r²SCAN run on MgCu2O4 (I4_1/a), neutral Cu vacancy, Cu-rich regime finished: defect formation energy without geometry optimisation = 5.49 eV, change in net magnetisation = 0.9 Bohr magnetons
r²SCAN run on Nb2CuO6 (Pbcn), neutral Cu vacancy, Cu-rich regime finished: defect formation energy without geometry optimisation = 5.07 eV, change in net magnetisation = 3 Bohr magnetons